Crystal	System	Functional	Remark	Segregation energy (from the interior of Si) [eV]
In in place of Si at the interface of SiO2 on Si(110), graded model	1.59×10¹⁴ per cm²	hybrid DFT (HSE06)	an idealized interface; this method failed its lab check	-0.40